Computed values

r2SCAN run on tetragonal yttrium cadmium germanide (Y2CdGe2) (P4/mbm) finished: cell volume V (Z = 2) = 223.7 Å³
r²SCAN+U run on orthorhombic lanthanum nickel oxide (LaNiO3) (Pnma) finished: cell volume V (Z = 4) = 227.8 Å³
HSE06 run on Cu2AuIn (P4/mmm) finished: unit cell volume (4 atoms) = 62.66 Å³, volume per atom = 15.67 Å³
PBE run on hexagonal strontium lanthanum antimonide (Sr3La2Sb3) (P6_3/mcm) finished: volume of the conventional unit cell = 564.8 Å³, number of formula units Z = 2
r²SCAN+SOC run on tetragonal MgPb4Se2Te3 (I-4m2) finished: volume of the conventional unit cell (Z = 2) = 798.7 Å³, volume per atom = 39.94 Å³
PET-OMat-S (machine-learned potential) run on tetragonal Ag-Cu compound Ag3Cu2 (P4/mmm) finished: unit-cell volume = 154.1 Å³, number of formula units Z = 2, volume per atom = 15.41 Å³
MACE-MPA-0+D3(BJ) (machine-learned potential) run on rhombohedral Li2TaPO6 (R-3) finished: cell volume (hexagonal axes) = 270.2 Å³, number of atoms in the cell = 30
r2SCAN run on RaAu2Cl6 (Immm) finished: cell volume V = 514.9 Å³, number of atoms in the cell = 18, volume per atom = 28.61 Å³
r2SCAN run on CrB-type NiB finished: volume of the unit cell = 63.20 Å³, number of formula units Z = 4
r2SCAN run on monoclinic lithium niobium molybdenum oxide (Li24Nb7MoO32) (Cm) finished: unit cell volume (128 atoms) = 1181 Å³, volume per atom = 9.230 Å³
PBEsol run on SnTl2Se2O8 (R-3m) finished: volume of the unit cell (hexagonal axes) = 626.3 Å³, number of atoms in the cell = 39
r2SCAN run on monoclinic Sr2(CN2)Br2 (C2/m) finished: volume of the conventional unit cell (14 atoms) = 323.1 Å³, volume per atom = 23.08 Å³
SevenNet-l3i5 (machine-learned potential) run on hexagonal scandium zirconium aluminum nitride (ScZr4AlN2) (P-6m2) finished: volume of the conventional unit cell = 137.3 Å³, number of formula units Z = 1, volume per atom = 17.16 Å³
r²SCAN+rVV10 run on B7O2N5F2 (P21/m) finished: conventional cell volume = 313.3 Å³, number of formula units Z = 2
HSE06 run on orthorhombic calcium cadmium arsenide (Ca2CdAs2) (Pnma) finished: cell volume = 516.2 Å³, number of atoms in the cell = 20
PET-OMAD-S (machine-learned potential) run on cubic Mg-Zr-Ir-In compound MgZrIrIn (F-43m) finished: unit cell volume = 283.2 Å³, number of formula units Z = 4